First-principles data

| Compound | Symmetry | System | Functional | Magnetic moment [μB/atom] | observed |
|---|---|---|---|---|---|
| C3N4Ti8 | C2/m | - | r2SCAN meta-GGA | 0.00 | - |
| Ca2NpO6V | P21/c | - | r2SCAN+U | 0.40 | - |
| bismuth orthoborate (BiBO3) | P21/c | - | r2SCAN meta-GGA | 0.00 | - |
| CrSTe | R-3m | - | r2SCAN+rVV10 | 0.85 | - |
| Au2MgPd8 | C2/m | - | r2SCAN meta-GGA | 0.08 | - |
| H4MnTi | P4/mmm | - | r2SCAN meta-GGA | 0.00 | - |
| CrO6Sr2W | I4/mmm | - | r2SCAN+U | 0.00 | - |
| Sn2SbO6 | P42/mnm | - | r2SCAN meta-GGA | 0.00 | - |
| Ra3Bi2FeO9 | P-3m1 | - | r2SCAN+U | 0.00 | - |
| BaCuO4 | P-1 | - | r2SCAN meta-GGA | 0.00 | - |
| C2Cr4GeIn | P-6m2 | - | r2SCAN meta-GGA | 0.03 | - |
| Fe3Ge2 | R-3m | all spins aligned parallel | r2SCAN meta-GGA | 1.34 | Fe1.5Ge (alloy, Ni2In type, P63/mmc): saturation moment per atom 0.84 μB |
| Ba4CuIr2O9 | P1 | - | r2SCAN+U | 0.06 | - |
| Ca2Ni5O12 | P-1 | - | r2SCAN+U | 0.00 | - |
| ClFeMoO4 | P4/nmm | - | r2SCAN+U+rVV10 | 0.00 | - |
| In4SSe5 | P1 | - | r2SCAN meta-GGA | 0.00 | - |
| alpha-O4Sr2V | - | +3% (001) biaxial strain, out-of-plane dimension fixed | rMS-RPBEl | 0.14 | - |
| BrCl11O6Pd12 | P21 | - | r2SCAN meta-GGA | 0.00 | - |
| calcium nitride (Ca3N2) | P63/mmc | - | r2SCAN meta-GGA | 0.00 | - |
| Cs3Mn4O36P12 | Cm | - | r2SCAN+U | 0.16 | - |
| Fe2SeS2 | Cc | - | r2SCAN+rVV10 | 0.00 | - |
| TlEu2S3 | P-3m1 | - | r2SCAN+rVV10 | 0.00 | - |
| Mn2S6Ta | C2/m | - | r2SCAN meta-GGA | 0.58 | - |
| Sr7Au5 | C2/m | - | r2SCAN meta-GGA | 0.00 | - |